Calculated properties

Sr2ZrTiO6 (I4/m) | MACE-MPA-0+D3(BJ) (machine-learned potential) | unit cell volume 261.3 Å³ | number of formula units Z 2 | volume per atom 13.06 Å³